| Crystal | Symmetry | Theory | Cell volume V [Å³] | Number of formula units Z |
|---|---|---|---|---|
| PdTiO4 | I41md | r2SCANh | 250.3 | 4 |